Q: What does r2SCAN+rVV10 give for GaKSe2 (C2/c) (remark: without LO-TO splitting)?
A: The top zone-centre optical mode is 287 cm⁻¹.

Task: estimate the PBE result for CuSmP2 (I4/mmm).
Answer: G-modulus 65 GPa and Young's modulus 161 GPa

Q: What does PET-OMat-S+D3(BJ) (machine-learned potential) give for a nanosheet of GaInSe2 (P-3m1) (1-layer-thick film)?
A: The energy of cleavage is 0.31 J/m2.

Q: What does PBEsol give for AgIn3 (P-6m2)?
A: The E_form is 0.02 eV per atom.

Task: estimate the PBEsol result for Al6WCu (P4/mmm).
Answer: lowest ω_opt(Γ) (< 0 if imaginary) 47.93 cm⁻¹

Q: What does HSE06+D3 give for HgCl2 (P-3m1)?
A: The net magnetization is 0.00 Bohr magnetons per atom.

Task: estimate the PBE result for TaLaBa2O6 (P2_1/c).
Answer: mass density 6.97 g cm⁻³, decomposition energy (negative if stable) -9 meV atom⁻¹ and crystal binding energy relative to isolated atoms 6.58 eV per atom

Task: estimate the at 0 K, r2SCAN result for Nb4Na2O11 (Cmm2).
Answer: largest linear electro-optic coefficient at constant strain 42.35 pm/V, largest n³r at constant strain 467.8 pm/V and constant-strain n³r normalised by the permittivity along the field for the most favourable direction 15.14 pm/V

Task: estimate the r2SCAN result for Mo4W2Ti3C9 (R-3m).
Answer: mass density 9.07 g cm⁻³, crystal binding energy relative to isolated atoms 7.20 eV per atom and DOS(E_F) 0.12 per eV per atom

Task: estimate the r2SCAN result for PbTl2Sr (P4/mmm).
Answer: E_form -0.35 eV per atom

Task: estimate the PBE result for Co4CaAs3 (P4/mmm).
Answer: E_form -0.41 eV per atom

Q: What does r2SCAN with spin-orbit coupling give for BiB2O3F3 (Cm)?
A: The VBM spin splitting (r2SCAN) is 22 meV, the CBM spin splitting (r2SCAN) is 186 meV and the valley splitting Δ_v of the valence band edge at the r²SCAN level is 22 meV.